Simulation summary

[AM05] BaTa2O6 (barium tantalum oxide) in Pbam: conventional cell volume (Z = 2) = 248.9 Å³
[PBE0] CrAs (chromium arsenide) in Pnma: conventional cell volume = 135.8 Å³, number of formula units Z = 4
[r2SCAN+rVV10] LuOBr in P4/nmm: conventional cell volume (6 atoms) = 116.3 Å³
[r²SCAN] InP in I4/mcm: conventional cell volume (Z = 8) = 335.7 Å³
[rVV10] Hf2ZrTiS4Se4 in C2/m: conventional cell volume = 567.3 Å³, number of formula units Z = 2
[PET-OMAD-S (machine-learned potential)] Sc3B2N5 in I4/mmm: conventional cell volume (Z = 2) = 197.6 Å³
[PBEsol] Al4BAs5 in R3m: conventional cell volume (hexagonal axes) = 630.9 Å³, number of formula units Z = 3
[MACE-MPA-0 (machine-learned potential)] Ta3CN2 in R32: conventional cell volume (hexagonal axes) = 200.8 Å³, number of atoms in the cell = 18, volume per atom = 11.16 Å³
[Stillinger-Weber (force field)] Cd2Hg3S2Te3 in Cm: conventional cell volume (20 atoms) = 598.9 Å³
[r²SCAN] CsO in Immm: conventional cell volume (8 atoms) = 211.5 Å³, volume per atom = 26.43 Å³
[r2SCAN+U] NiMn2O6 (nickel manganese oxide) in P42/mnm: conventional cell volume (18 atoms) = 162.4 Å³
[r2SCAN+rVV10] famatinite (Cu3SbS4): conventional cell volume (16 atoms) = 305.8 Å³, volume per atom = 19.11 Å³
[r²SCAN] intermetallic Mn2Ga3 in P4/m: conventional cell volume (Z = 2) = 144.2 Å³
[HSE06] MgPb3Se2Te2 in R3m: conventional cell volume (hexagonal axes, 24 atoms) = 711.7 Å³, volume per atom = 29.65 Å³
[PBE+D3(BJ)] NbMoS2Se2 in P-6m2: conventional cell volume (Z = 1) = 114.9 Å³
[PET-OMat-S (machine-learned potential)] Hf3CdC in Cmcm: conventional cell volume (20 atoms) = 366.2 Å³, volume per atom = 18.31 Å³